Simulation summary

| crystal | space group | theory | density [g/cm³] | energy above competing phases [meV/atom] | cohesive energy [eV/atom] | states at Fermi level [per eV per atom] |
|---|---|---|---|---|---|---|
| Lu2Pd2In | No. 127 | r²SCAN | 10.82 | -14 | 4.76 | 0.45 |